{"formula": "ZrCo2SiGe", "sg": "#107", "xc": "PET-OMat-S (machine-learned potential)", "isotropic shear modulus μ (Hill approximation) [GPa]": 82.47, "Hill-averaged Young's modulus [GPa]": 212.2, "elastic stiffness c11 [GPa]": 251.2, "elastic stiffness c12 [GPa]": 122.2, "elastic stiffness c13 [GPa]": 118.6, "elastic stiffness c33 [GPa]": 268.3}
{"formula": "C6F6", "sg": "#14", "xc": "PET-MAD-S 1.6+D3(BJ) (machine-learned potential)", "isotropic shear modulus μ (Hill approximation) [GPa]": 3.68, "Hill-averaged Young's modulus [GPa]": 9.76, "Hill-averaged Poisson ratio": 0.325}
{"formula": "NbV2C", "sg": "#63", "xc": "PET-OMat-S (machine-learned potential)", "isotropic shear modulus μ (Hill approximation) [GPa]": 137.3, "Hill-averaged Young's modulus [GPa]": 347.5, "Hill-averaged Poisson ratio": 0.266, "polycrystalline longitudinal sound velocity [km s⁻¹]": 7.768, "S-wave velocity of the polycrystalline material [km s⁻¹]": 4.387, "ΘD (elastic) [K]": 633.9}
{"formula": "Pt2Pd7", "sg": "#189", "xc": "PET-OMAD-S (machine-learned potential)", "isotropic shear modulus μ (Hill approximation) [GPa]": 45.24, "Hill-averaged Young's modulus [GPa]": 126.6, "elastic stiffness c11 [GPa]": 287.2, "elastic stiffness c12 [GPa]": 198.2, "elastic stiffness c13 [GPa]": 139.7, "elastic stiffness c33 [GPa]": 357.2}